Calculated properties

Formula, Space group, Functional, Result
ZrNiSi, P63mc, HSE06 hybrid DFT, volume of the unit cell 90.61 Å³; number of atoms in the cell 6; volume per atom 15.10 Å³
BeSe2, "C2/m, monoclinic", SCAN+rVV10, volume of the unit cell 113.0 Å³; number of atoms in the cell 6